| formula | space group | theory | reflectance at 450 nm [%] | reflectance at 550 nm [%] | reflectance at 633 nm [%] | reflectance at 650 nm [%] |
|---|---|---|---|---|---|---|
| monoclinic Cs2Tl2Te2Se | C2/m | r2SCAN+rVV10 | 22 | 31 | 48 | 49 |
| tetragonal Sr2IrInC | P4/mmm | r2SCAN meta-GGA | 44 | 60 | 62 | 62 |
| Ba3Ge4Si2 | C2/m | r2SCAN meta-GGA | 43 | 41 | 39 | 38 |
| rhombohedral CaCu3S3 | R-3 | r2SCAN meta-GGA | 19 | 14 | 14 | 13 |
| tetragonal TaPd9In2 | P4/mmm | r2SCAN meta-GGA | 58 | 69 | 65 | 65 |
| B2 LuMg | Pm-3m | r2SCAN meta-GGA | 53 | 56 | 59 | 60 |
| rhombohedral Ca2Pd3Sb | R-3m | r2SCAN meta-GGA | 51 | 58 | 57 | 57 |
| cubic Sr3Pd20Ge6 | Fm-3m | r2SCAN meta-GGA | 48 | 48 | 57 | 58 |
| YPt7Sb2 | I4/mmm | r2SCAN meta-GGA | 57 | 60 | 58 | 57 |
| tetragonal SrMo2Si2C | P4/mmm | r2SCAN meta-GGA | 46 | 55 | 55 | 54 |
| tetragonal Pd4CuAu3 | I4/mmm | r2SCAN meta-GGA | 52 | 58 | 63 | 63 |
| orthorhombic Ca2Au3Ga5 | Ibam | r2SCAN meta-GGA | 53 | 61 | 62 | 63 |